Calculated properties

YSc3Al8 (space group R3m, #160); DFT (r2SCAN); energy above the convex hull: 7 meV per atom; atomisation energy per atom: 4.28 eV atom⁻¹; N(E_F): 0.57 per eV per atom; Sommerfeld parameter γ from the bare DOS at E_F: 16.1 mJ/(mol K²); density: 3.28 g/cm^3
AgCu2GeSe4 (space group I-42m, #121); DFT (r2SCAN); energy above the convex hull: 9 meV per atom; atomisation energy per atom: 3.35 eV atom⁻¹; N(E_F): 0.70 per eV per atom; Sommerfeld parameter γ from the bare DOS at E_F: 13.20 mJ/(mol K²); density: 5.76 g/cm^3
SrNiGe (space group Pnma, #62); DFT (r2SCAN); energy above the convex hull: 0.0 meV per atom; atomisation energy per atom: 3.99 eV atom⁻¹; N(E_F): 0.54 per eV per atom; Sommerfeld parameter γ from the bare DOS at E_F: 3.78 mJ/(mol K²); density: 5.38 g/cm^3
HfZr3Zn4 (space group P4/mmm); DFT (r2SCAN); energy above the convex hull: 8 meV per atom; atomisation energy per atom: 3.97 eV atom⁻¹; N(E_F): 0.17 per eV per atom; Sommerfeld parameter γ from the bare DOS at E_F: 3.20 mJ/(mol K²); density: 8.16 g/cm^3; ΔE_f with SOC: -0.302 eV atom⁻¹
V3Cr3Ge2 (space group R32, #155); DFT (r2SCAN); energy above the convex hull: 41 meV per atom; atomisation energy per atom: 4.24 eV atom⁻¹; N(E_F): 0.44 per eV per atom; Sommerfeld parameter γ from the bare DOS at E_F: 8.32 mJ/(mol K²); density: 7.51 g/cm^3
LaAg6In6 (space group Immm); DFT (r2SCAN); energy above the convex hull: 0.0 meV per atom; atomisation energy per atom: 2.98 eV atom⁻¹; N(E_F): 0.26 per eV per atom; Sommerfeld parameter γ from the bare DOS at E_F: 8.1 mJ/(mol K²); density: 8.85 g/cm^3
Sr2MgZn4Ge3 (space group P-4m2, #115); DFT (r2SCAN); energy above the convex hull: 50 meV per atom; atomisation energy per atom: 2.69 eV atom⁻¹; N(E_F): 0.21 per eV per atom; Sommerfeld parameter γ from the bare DOS at E_F: 5.0 mJ/(mol K²); density: 5.48 g/cm^3
LaPt2Zn3 (space group C2/m, #12); DFT (r2SCAN); energy above the convex hull: 59 meV per atom; atomisation energy per atom: 4.03 eV atom⁻¹; N(E_F): 0.40 per eV per atom; Sommerfeld parameter γ from the bare DOS at E_F: 5.70 mJ/(mol K²); density: 10.64 g/cm^3; ΔE_f with SOC: -0.726 eV atom⁻¹